First-principles data

formula & space group & functional & remark & unit cell volume (8 atoms) [Å³] \\
\hline
Hf$_{4}$Al$_{2}$CN & P$\bar{3}$m1, No. 164 & PBEsol & doubtful & 126.4 \\